Calculated properties

[r²SCAN+rVV10 shifted to the HSE06 gap] FrMnSe2 (space group C2/c, monoclinic): refractive index at 589 nm (nearly perpendicular to the bc plane) = 2.07, refractive index at 589 nm (at 12° from b) = 2.70, refractive index at 589 nm (at 11° from c) = 2.82
[r²SCAN shifted to the HSE06 gap] Na2SiN2 (space group Pbcn, orthorhombic): refractive index at 589 nm (along a) = 1.82, refractive index at 589 nm (along b) = 1.88, refractive index at 589 nm (along c) = 1.96
[r²SCAN+rVV10 shifted to the HSE06 gap] C13H4O2S5 (space group P-1, triclinic): refractive index at 589 nm (at 26° from a) = 1.91, refractive index at 589 nm (at 22° from c) = 2.48, refractive index at 589 nm (at 47° from b) = 2.66
[r²SCAN shifted to the HSE06 gap] Rb3Mg2PaO6 (space group C2/m, monoclinic): refractive index at 589 nm (perpendicular to the ab plane) = 1.80, refractive index at 589 nm (along b) = 1.84, refractive index at 589 nm (along a) = 1.84
[r²SCAN+rVV10 shifted to the HSE06 gap] C7H9Br4NTi (space group Aea2): refractive index at 589 nm (along a) = 2.01, refractive index at 589 nm (along b) = 2.02, refractive index at 589 nm (along c) = 1.97
[r²SCAN+rVV10 shifted to the HSE06 gap] Bi2MgSe4 (space group R-3m, rhombohedral): refractive index at 589 nm (across c) = 4.45, refractive index at 589 nm (along c) = 4.20
[r²SCAN+rVV10 shifted to the HSE06 gap] RbTlGeS3 (space group C2/m, monoclinic): refractive index at 589 nm (along b) = 2.34, refractive index at 589 nm (at 23° from a) = 2.39, refractive index at 589 nm (at 58° from c) = 2.55
[r²SCAN+rVV10 shifted to the HSE06 gap] YAgTeSe (space group Cmm2): refractive index at 589 nm (along a) = 3.40, refractive index at 589 nm (along b) = 3.50, refractive index at 589 nm (along c) = 3.58
[r²SCAN+U+rVV10 shifted to the HSE06 gap] MoF4 (space group P4_2/mnm, tetragonal): refractive index at 589 nm (across c) = 1.74, refractive index at 589 nm (along c) = 1.65
[r²SCAN+rVV10 shifted to the HSE06 gap] CsRb4CuSb2 (space group R-3m, rhombohedral): refractive index at 589 nm (across c) = 3.07, refractive index at 589 nm (along c) = 3.97
[r²SCAN+rVV10 shifted to the HSE06 gap] C6H6Cl2CuN4 (space group P2_1, monoclinic): refractive index at 589 nm (at 13° from a) = 1.73, refractive index at 589 nm (at 16° from c) = 1.93, refractive index at 589 nm (along b) = 2.01
[r²SCAN+U shifted to the HSE06 gap] Mg3Ti4(PO4)6 (space group P-1, triclinic): refractive index at 589 nm (at 41° from a) = 1.73, refractive index at 589 nm (at 29° from b) = 1.76, refractive index at 589 nm (at 21° from c) = 1.81
[r²SCAN shifted to the HSE06 gap] Y2O2(CN2) (space group P6_3/mmc, hexagonal): refractive index at 589 nm (across c) = 1.85, refractive index at 589 nm (along c) = 2.21
[r²SCAN+rVV10 shifted to the HSE06 gap] Cs2Sc2PaTe6 (space group C2/m, monoclinic): refractive index at 589 nm (perpendicular to the ab plane) = 2.37, refractive index at 589 nm (along b) = 2.77, refractive index at 589 nm (along a) = 2.77
[r²SCAN shifted to the HSE06 gap] NaAgSiF6 (space group P312, trigonal): refractive index at 589 nm (across c) = 1.42, refractive index at 589 nm (along c) = 1.41
[r²SCAN shifted to the HSE06 gap] Bi2Au5F21 (space group P-1, triclinic): refractive index at 589 nm (at 33° from b) = 1.75, refractive index at 589 nm (at 48° from c) = 1.82, refractive index at 589 nm (at 34° from a) = 1.85